First-principles data

| Crystal | Space group | Case | Method | Volume [Å³/atom] |
|---|---|---|---|---|
| K4WO5 | I4 | +2% biaxial strain in the (110) plane | PET-OMat-S (machine-learned potential) | 19 |